Calculated properties

- monoclinic NaLi3B2F10 (C2/m): PBEsol unit cell volume 351.3 Å³, number of formula units Z 2
- rocksalt lanthanum mononitride (Fm-3m): PET-OMat (a learned potential that was trained on PBE), at its own relaxed structure and not DFT's cell volume (Z = 4) 149.5 Å³
- Ca2NF (I41/amd): r2SCAN volume of the unit cell 244.5 Å³, number of formula units Z 4
- orthorhombic La3Cu9Zn2 (Immm): r2SCAN unit cell volume 481.6 Å³, number of formula units Z 2
- monoclinic Sn2SiGe3 (Cm): HSE06 cell volume V (12 atoms) 313.0 Å³
- trigonal Cd4GeSiO8 (P3m1): PBEsol conventional cell volume 189.6 Å³, number of formula units Z 1
- tetragonal NiSnN2 (I-42d): r2SCAN cell volume V 204.3 Å³, number of atoms in the cell 16
- monoclinic Ba2CaMoO6 (C2/m): r2SCAN cell volume (Z = 2) 295.2 Å³
- vacancy-ordered double perovskite Cs2SnCl6 (Fm-3m): PBEsol cell volume V (36 atoms) 1107 Å³
- orthorhombic TaMoN2 (Imm2): MACE-MPA-0 (machine-learned potential) unit-cell volume 83.86 Å³, number of atoms in the cell 8
- orthorhombic CsKPbO3 (Cmcm): r2SCAN cell volume 510.0 Å³, number of atoms in the cell 24, volume per atom 21.25 Å³
- orthorhombic TaVGe2Si2 (Amm2): r²SCAN+SOC cell volume (12 atoms) 174.0 Å³
- hexagonal WCrO6 (P6/mmm): LDA volume of the conventional unit cell (Z = 3) 327.7 Å³
- rhombohedral CoAgAl6 (R-3): PET-OMat-S (machine-learned potential) cell volume (hexagonal axes, 24 atoms) 453.9 Å³
- tetragonal Sc2AlN3 (I4/mmm): SevenNet-0 (machine-learned potential) cell volume 126.8 Å³, number of atoms in the cell 12, volume per atom 10.57 Å³
- In7GaGeSe7 (P3m1): rev-vdW-DF2 volume of the conventional unit cell (16 atoms) 458.5 Å³